NpMgCa₂O₆ (P2₁/c, #14)
functional: r2SCAN+U
Vzz(Ca): -2.43 ×10²¹ V/m²
(Vxx − Vyy)/Vzz at the Ca site: 0.51
Ca quadrupolar coupling magnitude: 2.40 MHz
highest ν_NQR(Ca): 0.501 MHz
Vzz(Mg): 0.28 ×10²¹ V/m²
(Vxx − Vyy)/Vzz at the Mg site: 0.40

TaZr₂Ge₆ (C222, #21)
functional: GGA-PBEsol
θD from elastic constants: 443.0 K

AgZr₂ (I4/mmm, #139)
functional: r²SCAN
interband contribution to ε2 at 0.5 eV: 38
interband contribution to ε2 at 0.75 eV: 41
interband contribution to ε2 at 1 eV: 31
interband contribution to ε2 at 1.25 eV: 28
interband contribution to ε2 at 1.5 eV: 33
interband contribution to ε2 at 2 eV: 25

ZnRbPO₄ (P2₁, #4)
functional: HSE
theoretical minimum vertical gap between the valence and conduction bands: 5.69 eV
bandgap calculated with spin–orbit coupling (SOC): 5.69 eV